DFT results

HfZrPtSe$_{3}$STe$_{2}$ (Cm) was studied in r2SCAN+D3(BJ) (remark: doubtful: the cell and its end members may not have kept one structure), where its alloy formation enthalpy from the Cm parent compounds Hf$_{2}$PtSe$_{3}$STe$_{2}$ and Zr$_{2}$PtSe$_{3}$STe$_{2}$ equals -2.057 meV per atom.